First-principles data

Compound & Space group & Theory & Result \\
\hline
ilmenite-type manganese metagermanate & R3̄, rhombohedral & r2SCAN+U+rVV10 & cell volume V (hexagonal axes, 30 atoms) 311.7 Å³ \\
B11 ZrAg & P4/nmm, tetragonal & GGA-PBE & unit cell volume (Z = 2) 81.16 Å³ \\
MnP-type palladium monogermanide & Pnma, orthorhombic & BLYP & cell volume (8 atoms) 143.0 Å³; volume per atom 17.88 Å³ \\
PdPtSe₄ & C2/m, monoclinic & r2SCAN+rVV10 & cell volume 244.0 Å³; number of formula units Z 2; volume per atom 20.33 Å³ \\
Co₂Pt₂Ni₃Al₇ & P4/mmm, tetragonal & HISS & conventional cell volume 170.2 Å³; number of formula units Z 1 \\
LiPmO₂ & P4/mmm, tetragonal & r2SCAN meta-GGA & cell volume V 47.64 Å³; number of formula units Z 1 \\
KBaGaTe₃ & Cmcm, orthorhombic & r2SCAN+rVV10 & unit cell volume (Z = 4) 915.6 Å³; volume per atom 38.15 Å³ \\
MgCdS₂ & Cm, monoclinic & GGA-PBEsol & unit cell volume 377.8 Å³; number of formula units Z 4; volume per atom 23.61 Å³ \\
cobalt triantimonide skutterudite & - & AM05 & volume of the conventional unit cell (Z = 8) 722.9 Å³ \\
Hf₂ZrTiO₈ & I4̄2m, tetragonal & GGA-PBE & volume of the conventional unit cell (24 atoms) 267.6 Å³ \\
Na₂TmSbS₄ & P2/m, monoclinic & r2SCAN meta-GGA & unit cell volume 179.0 Å³; number of atoms in the cell 8 \\
WCu₂Pt & P4/mmm, tetragonal & GGA-PBEsol & volume of the conventional unit cell 54.19 Å³; number of formula units Z 1; volume per atom 13.55 Å³ \\
MgZn₂O₃ & Immm, orthorhombic & r2SCAN meta-GGA & unit cell volume (12 atoms) 115.0 Å³ \\
C₇H₄F₂Se & P2₁/m, monoclinic & HSE06+D3(BJ) & volume of the conventional unit cell (Z = 2) 382.5 Å³ \\
VWGeSi₃ & P4mm, tetragonal & MACE-MPA-0 (machine-learned potential) & conventional cell volume (Z = 1) 81.35 Å³ \\
V6Au3C4 & P-31m & r2SCAN meta-GGA & unit cell volume 307.8 Å³; number of formula units Z 2 \\